DFT results

crystal	symmetry	system	functional	remark	result
triclinic Ga2Ag2STe3	#1	P1-ordered, unlike-pair fraction 67%	DFT-HSE06	-	computed band gap 1.39 eV
ScPdCuSn	F-43m	-	DFT-r2SCAN	-	unscreened plasma energy of free electrons 4.25 eV; lowest plasmon 13.39 eV; plasmonic quality −ε1/ε2 at 633 nm 0.39; sunlight absorbed by an opaque piece 48 %; daylight through a 10 nm film 30 %; mean interband ε2 from 800 to 2500 nm 15
C8H9BrOS	P-1	-	r2SCAN+rVV10	-	bulk over shear modulus 2.23; longitudinal sound speed 3.19 km/s; transverse sound speed 1.69 km/s; mean sound speed 1.89 km/s; Debye temperature 260 K; minimum lattice thermal conductivity 0.78 W/(m K)
trigonal MnBa2F6	#164	-	r2SCAN+U	-	field gradient Vzz (Ba) -12.2 ×10²¹ V/m²; field gradient's asymmetry (Ba) 0.00; quadrupole coupling size (Ba) 69.7 MHz; highest NQR line (Ba) 34.9 MHz; field gradient Vzz (Mn) 2.84 ×10²¹ V/m²; field gradient's asymmetry (Mn) 0.00
orthorhombic GeSe2 (germanium diselenide)	#43	substitutional aluminum on the germanium site, site at 0 0 0, multiplicity 8, Wyckoff letter a	r2SCAN+rVV10 with HSE06 band edges	further charges may be stable	transition level above valence band (0/-1) 0.76 eV; transition level below conduction band (0/-1) 1.72 eV
tetragonal IrRhCaSi2	#119	-	DFT-r2SCAN	-	colour CIELAB (L*) 75; colour CIELAB (a*) -2; colour CIELAB (b*) 10; colour CIELAB (C*) 11
monoclinic ZrNi3O5	#7	-	r2SCAN+U	-	density 6.12 g/cm³; energy above competing phases 42 meV/atom
monoclinic SbB3O6	#9	-	DFT-r2SCAN	-	computed least direct gap 5.44 eV
Sr2InTaO6	C2/m	N on O's site, site 8j at 0.04 0.26 0.3	DD-RSH-CAM	further charges may be stable	transition level above valence band (+3/+2) 1.93 eV; transition level below conduction band (+3/+2) 5.18 eV; transition level above valence band (+2/0) 2.68 eV; transition level below conduction band (+2/0) 4.43 eV; transition level above valence band (0/-1) 2.97 eV; transition level below conduction band (0/-1) 4.14 eV
tetragonal Ta2TiC	#129	-	DFT-PBEsol	-	volume 14.2 Å³/atom
tetragonal Nb5Ge3	#140	-	DFT-r2SCAN	-	resistivity times mean free path along worst axis 26.3 ×10⁻¹⁶ Ω m²
Si2B2O7	C2	no spin	DFT-r2SCAN	-	density 3.72 g/cm³; cohesive energy 6.28 eV/atom